With r2SCAN+rVV10, we obtain for Cs2BaCl4 in #62 a formation energy of -2.55 eV/atom.
With r2SCAN+rVV10, we obtain for AgYOS in #129 a formation energy of -2.21 eV/atom.
With r2SCAN+rVV10, we obtain for KAsP2S6 in P21 a formation energy of -0.51 eV/atom.
Calculations on Th2Te4O11Cl2 in P-1 with r2SCAN+rVV10 yield a formation energy of -2.09 eV/atom.
Calculations on Cs3AgSn4 in #40 with PBE yield a formation energy of -0.25 eV/atom.
Calculations on CaIn2 in #194 with MACE-MPA-0 (machine-learned potential) yield a formation energy of -0.45 eV/atom.
Calculations on (C4H8O2)(C2I2) in #12 with r2SCAN+D4 yield a formation energy of -0.04 eV/atom.
With r2SCAN, we obtain for KNbWO6 in #1 a formation energy of -2.59 eV/atom.
With r2SCAN+rVV10, we obtain for P2O3S2 in #199 a formation energy of -1.32 eV/atom.
Calculations on Hf2GeSb3 in #115 with r2SCAN yield a formation energy of -0.49 eV/atom.
With r2SCAN, we obtain for LiH3F4 in #36 a formation energy of -2.03 eV/atom.
With PBE, we obtain for Ba2LaInSe3S2 in Cmc21 a formation energy of -1.71 eV/atom.
Calculations on Ag6ScAl5O12 in #162 with MACE-MPA-0 (machine-learned potential) yield a formation energy of -2.13 eV/atom.
Calculations on 211 MAX phase Lu2SnC with r2SCAN+rVV10 yield a formation energy of -0.75 eV/atom.
With r2SCAN+rVV10, we obtain for B1 niobium carbide a formation energy of -0.67 eV/atom. Experimentally, it has a formation enthalpy of -33.7 kcal/mol (B1, 298 K).
With r2SCAN, we obtain for MoVN2 in #187 a formation energy of -0.77 eV/atom.
With PBEsol, we obtain for Li2BaPt3P3 in #187 a formation energy of -0.80 eV/atom.
Calculations on ZrSiC2 in #186 with revPBE (remark: doubtful: it includes the strain energy of another functional's geometry) yield a formation energy of -0.01 eV/atom.
Calculations on LiCuAl2 in #164 with r2SCAN yield a formation energy of -0.25 eV/atom.
Calculations on KNa2CoO4 in #121 with r2SCAN yield a formation energy of -1.39 eV/atom.
Calculations on In2SiS4 in #23 with r2SCAN+rVV10 yield a formation energy of -0.65 eV/atom.
Calculations on VWC in #119 with r2SCAN yield a formation energy of -0.22 eV/atom.
Calculations on barium lutetium tantalate in #225 with HSE06 yield a formation energy of -3.29 eV/atom.
Calculations on trirutile LiNbWO6 with r2SCAN yield a formation energy of -2.58 eV/atom.